First-principles data

| compound | symmetry | functional | remark | result |
|---|---|---|---|---|
| AgRhY₂C | P4/mmm, #123 | r²SCAN | - | yttrium electric field gradient (V_zz) -15.0 ×10²¹ V/m²; Y-site field-gradient asymmetry parameter 0.41; rhodium electric field gradient (V_zz) -19.2 ×10²¹ V/m²; Rh-site field-gradient asymmetry parameter 0.00; silver electric field gradient (V_zz) -3.66 ×10²¹ V/m²; Ag-site field-gradient asymmetry parameter 0.00 |
| Zr3CoRh2Cu3Si6 | F222 | BEEF-vdW | doubtful: it includes the strain energy of another functional's geometry | E_form -0.7 eV atom⁻¹ |